DFT results

crystal  symmetry  case  theory  remark  result
orthorhombic NiMoO(PO4)2  Pnma  -  r2SCAN+U  -  VBM offset between the two spin channels 0.20 eV; opposite-spin conduction band edge above the CBM 0.10 eV
monoclinic CsCoScF6  C2/m  -  r2SCAN+U  -  formation energy from the elements -3.4 eV per atom
monoclinic TiV6Al2  C2/m  -  DFT (r2SCAN)  -  3d-projected electron count per Ti site in the occupied bands 2.9; occupied Ti 3d band center relative to the Fermi level -1.58 eV; 3d-projected electron count per V site in the occupied bands 4.0; occupied V 3d band center relative to the Fermi level -1.39 eV; 3p-projected electron count per Al site in the occupied bands 2.6; occupied Al 3p band center relative to the Fermi level -2.75 eV
orthorhombic Sr3Ga2P4  Pnnm  -  r2SCAN+SOC  The undoped crystal's own electrons and holes change the coefficient by 10 μV/K or more up to 10¹⁹ per cm³ at 900 K, and the second set's often at heavier doping and lower temperature too. Those values hang on the gap, and on giving electrons and holes the same relaxation time. r2SCAN usually makes a gap too narrow. HSE06 gives these bands a gap of 1.20 eV  intrinsic carrier density at 600 K 2.9e+16 per cm³; intrinsic carrier density at 900 K 7.5e+17 per cm³
orthorhombic CoAsS  Pca21  -  DFT (r2SCAN)  -  band center of the strongest IR absorption 298 1/cm; band strength A of the most intense IR absorption 129 km/mol; total infrared absorption intensity 871 km/mol; frequency of the highest polar LO mode 407 1/cm
BaSrSiS4  P21/m  (010) surface, ending in half a plane of S over BaSrSiS2, from the bulk band edges  r2SCAN+rVV10  -  surface electron affinity χ 2.9 eV
cubic Rb2NaTlF6  Fm-3m  -  DFT (r2SCAN)  -  density of states effective mass for electrons 0.76 m_e; effective density of states for electrons at T = 300 K 1.7e+19 per cm³; energy separation to the next conduction band 4.68 eV; m_h* 16 m_e; m*_DOS,h 32 m_e; effective density of states at the valence band edge at 300 K 4.6e+21 per cm³
cubic MgZrAuZn  F-43m  -  DFT (r2SCAN)  -  Mg–Au nearest-neighbor distance 2.86 Å; Mg–Zn nearest-neighbor distance 2.86 Å; Zr–Au nearest-neighbor distance 2.86 Å
cubic HfZrCr4  F-43m  -  PBEsol+DMFT  -  calculated band gap E_g 0.0 eV
tetragonal NiCu4  I4/m  -  EAM (force field)  -  Γ-point frequency of the computational cell's topmost phonon branch 286.6 1/cm
tetragonal Sr2HfO4(001) surface  P42/ncm  -  DFT (r2SCAN)  -  surface ionisation energy 4.3 eV
orthorhombic Mn2AsP  Pmma  -  DFT (r2SCAN)  -  magnetic moment per atom 1.8 Bohr magnetons per atom
monoclinic C3H9ClN2O2  P21  -  r2SCAN+rVV10  -  electric field gradient V_zz at Cl -2.38 ×10²¹ V/m²; η of the EFG at Cl 0.33; Cl quadrupolar coupling constant C_Q (absolute value) 4.71 MHz; highest pure quadrupole resonance frequency of chlorine 2.40 MHz
rhombohedral Y3In3ZrSe8  R-3m  -  r2SCAN+rVV10  -  average electron effective mass 0.72 m_e
MoRuB  Pnma  -  DFT (r2SCAN)  -  reflectivity (450 nm) 58 %; reflectivity (550 nm) 59 %; reflectivity (633 nm) 58 %; reflectivity (650 nm) 59 %
CePtH5  Imm2  -  DFT (r2SCAN)  -  density of states effective mass for electrons 1.7 m_e; effective density of states for electrons at T = 300 K 5.5e+19 per cm³; separation between the lowest conduction band and the next one of the same spin 0.16 eV; m_h* 0.81 m_e; m*_DOS,h 1.6 m_e; effective density of states at the valence band edge at 300 K 5e+19 per cm³
rhombohedral ZrCl  R-3m  -  r2SCAN+SOC  The undoped crystal's own electrons and holes change the coefficient by 10 μV/K or more up to 10²⁰ per cm³ at 300 K, up to 10²⁰ at 600 K and up to 10²¹ at 900 K, and the second set's often at heavier doping and lower temperature too. Those values, of which some even have their sign reversed, hang on the overlap, and on giving electrons and holes the same relaxation time. r2SCAN can close a real gap. HSE06 gives these bands no gap  intrinsic thermopower at 300 K with a scattering rate proportional to the density of states 78 μV/K; intrinsic thermopower at 600 K with a scattering rate proportional to the density of states 77 μV/K; intrinsic thermopower at 900 K with a scattering rate proportional to the density of states 69 μV/K
tavorite LiFe(SO4)F  -  -  r2SCAN+U  -  mass-specific isochoric heat capacity at 298 K 0.778 kJ/(kg K)
orthorhombic Hf6ZrAl  Amm2  -  DFT (r2SCAN)  -  DOS at the Fermi level 0.90 per eV per atom
orthorhombic La4O4SeS2  Amm2  -  DFT (r2SCAN)  signs depend on the cell's orientation  r13^el 0.83 pm/V; r33^el 0.53 pm/V; r51^el 1.22 pm/V; r23^el -0.05 pm/V; r42^el -0.06 pm/V
La6RhBr10  P-1  -  r2SCAN+rVV10 shifted to the HSE06 gap  -  calculated excess of the optical onset over the energy gap 0.10 eV; absorption threshold for vertical transitions at α = 10 μm⁻¹ 1.09 eV; coefficient of direct absorption for 589 nm light 10 per μm; ideal solar cell efficiency η (thickness L = 0.5 μm, direct absorption) 12.4 %
cubic Cs2CrF6  Fm-3m  -  r2SCAN+U  -  shear modulus 5.9 GPa; E 16.1 GPa; negative ratio of transverse to axial strain 0.35; mass per unit volume 3.99 g/cm^3; bulk modulus 18.4 GPa; universal anisotropy index (5G_V/G_R + K_V/K_R − 6) 0.30
scheelite-type HfSiO4  I41/a  (110) surface, ending in 2 O over HfSi  DFT (r2SCAN)  -  specific surface energy 1.6 J/m^2
orthorhombic SrNiAl4(041) surface  Cmcm  no spin  DFT (r2SCAN)  -  electron work function 3.8 eV
orthorhombic V3C(041) surface  Cmcm  -  DFT (r2SCAN)  -  specific surface energy 2.9 J/m^2
trigonal Na2SnAs2S6  P-3  -  hybrid DFT (HSE06)  -  calculated E_g^dir 2.21 eV
monoclinic NaCr5S8  Cm  -  hybrid DFT (HSE06)  -  calculated E_g^dir 2.28 eV
tetragonal CaLa2SnC  P4/mmm  -  LDA (VWN)  -  density of states within about 0.4 eV of the Fermi energy 0.352 states/eV per atom
rhombohedral Yb6RuO12  R-3  -  DFT (r2SCAN)  -  magnetization 0.48 T; spin polarization at the Fermi level -88 %
TiTa3Co2  Fmm2  -  DFT (r2SCAN)  -  reflectivity (450 nm) 55 %; reflectivity (550 nm) 58 %; reflectivity (633 nm) 60 %; reflectivity (650 nm) 61 %
tetragonal AgCuInGaTe4  I-4  Be in an interstitial position  the study of a defect (r2SCAN+rVV10, against HSE06's band edges)  -  defect formation energy (DFE) with E_F at the center of the band gap, under defect-favoring growth conditions 2.50 eV; interstitial formation energy at mid-gap (elemental reference) 2.00 eV
rhombohedral Ba3Sc4O9  R-3  -  DFT (r2SCAN)  doubtful: two programs disagree under PBEsol  average electron effective mass 1.80 m_e